- Ti(10-10)/1L phosphorene: r²SCAN+rVV10 (remark: the sheet didn't stay whole) unrelaxed work of adhesion 6.741 J/m², sheet-to-surface distance 1.442 Å, WF of the contact 3.858 eV, change in E_vac after adding the 2D layer 0.946 eV
- Cu(111)/1L PtSe2: r²SCAN+rVV10 unrelaxed work of adhesion 1.212 J/m², sheet-to-surface distance 2.31 Å, WF of the contact 5.073 eV, change in E_vac after adding the 2D layer -0.211 eV
- monolayer phosphorene on Pb(110): r²SCAN+rVV10 unrelaxed work of adhesion 0.491 J/m², sheet-to-surface distance 2.989 Å, WF of the contact 3.810 eV
- Ag(100)/1L PdSe2: r²SCAN+rVV10 unrelaxed work of adhesion 1.010 J/m², sheet-to-surface distance 2.371 Å, WF of the contact 4.295 eV, change in E_vac after adding the 2D layer 0.261 eV
- monolayer BiOBr on Ir(111): r²SCAN+rVV10 unrelaxed work of adhesion 0.430 J/m², sheet-to-surface distance 3.10 Å, WF of the contact 5.64 eV, change in E_vac after adding the 2D layer -0.774 eV
- monolayer WSe2 on Mg(10-10): r²SCAN+rVV10 unrelaxed work of adhesion 0.439 J/m², sheet-to-surface distance 2.741 Å, WF of the contact 3.733 eV
- monolayer GaTe on CuZn(110): r²SCAN+rVV10 unrelaxed work of adhesion 0.415 J/m²
- MoSi2(110)/1L Bi2Te3: r²SCAN+rVV10 unrelaxed work of adhesion 1.25 J/m², sheet-to-surface distance 2.77 Å, WF of the contact 4.18 eV, change in E_vac after adding the 2D layer 0.172 eV
- Ir(111)/1L MoTe2: r²SCAN+rVV10 unrelaxed work of adhesion 1.448 J/m², sheet-to-surface distance 2.506 Å, WF of the contact 5.634 eV, change in E_vac after adding the 2D layer -1.242 eV
- monolayer MoS2 on Pt(100): r²SCAN+rVV10 unrelaxed work of adhesion 1.70 J/m², sheet-to-surface distance 2.22 Å, WF of the contact 5.82 eV, change in E_vac after adding the 2D layer -0.739 eV
- Au(111)/1L PdS2: r²SCAN+rVV10 unrelaxed work of adhesion 0.665 J/m², sheet-to-surface distance 2.64 Å, WF of the contact 5.36 eV, change in E_vac after adding the 2D layer -0.718 eV
- monolayer ZrS3 on As(0001): r²SCAN+rVV10 unrelaxed work of adhesion 0.282 J/m², sheet-to-surface distance 3.35 Å, WF of the contact 4.29 eV, change in E_vac after adding the 2D layer 0.497 eV
- monolayer GaTe on Ag(111): r²SCAN+rVV10 unrelaxed work of adhesion 0.631 J/m², sheet-to-surface distance 2.75 Å, WF of the contact 4.28 eV